Q: What does r2SCAN+D3(BJ) give for Pd$_3$Ti$_2$Mg in P4/mmm?
A: The unit-cell volume (6 atoms) is 91.08 Å³.

Q: What does PBEsol give for InGa$_2$PAs$_2$ in I$\bar{4}$m2?
A: The unit-cell volume (Z = 2) is 281.9 Å³.

Task: estimate the PBEsol result for cubic GeSe.
Answer: unit-cell volume (Z = 4) 179.4 Å³

Q: What does r2SCAN give for Sc$_4$CSb$_2$ in I4/mmm?
A: The unit-cell volume (Z = 2) is 293.0 Å³.

Task: estimate the r2SCAN result for Ga$_2$Y$_2$Se in R$\bar{3}$m.
Answer: unit-cell volume (hexagonal axes, Z = 3) 334.7 Å³

Task: estimate the r2SCAN result for Ga$_2$Co$_3$Er in P6/mmm.
Answer: unit-cell volume 261.9 Å³ and number of formula units Z 3

Q: What does PBEsol give for NbZrPb$_2$O$_6$ in Pmm2?
A: The unit-cell volume (10 atoms) is 138.7 Å³.

Q: What does HSE06 give for Zr$_3$Hf$_6$GeO$_{20}$ in P$\bar{4}$2m?
A: The unit-cell volume (60 atoms) is 655.2 Å³.